DFT results

compound, symmetry, method, Zr-4d N(EF) per eV per Zr atom, Si-3p N(EF) per eV per Si atom, Te-5s N(EF) per eV per Te atom, Te-5p N(EF) per eV per Te atom
Zr4SiTe5, C2/m, r²SCAN+rVV10, 0.73, 0.083, 0.003, 0.21